Calculations on SrAg2Te2 (I4/mmm) with HISS yield a mean atomic volume of 28 Å^3/atom. Calculations on RuTe2 (Pa-3) with r2SCAN yield a mean on-site force constant Φ_ii of Ru of 226 N/m and a mean on-site force constant Φ_ii of Te of 188 N/m. With r2SCAN, we obtain for BP (R-3m) (at 300 K) a median mean free path Λ of thermal energy carriers of 300 nm, a median speed of heat-carrying phonons of 6.4 km/s and a median lifetime of heat-carrying phonons of 50 ps. Calculations on Y2RhAuAl4 (Amm2) with r2SCAN yield an unscreened Drude plasma frequency ħω_p of 3.71 eV, a lowest principal unscreened plasma frequency of 2.59 eV, a lowest bulk plasmon energy of 14.97 eV, a Q_LSP (−ε′/ε″) at 633 nm of 0.10, a solar energy absorption of an opaque layer of 45 % and a T_vis of a 10 nm film of 24 %.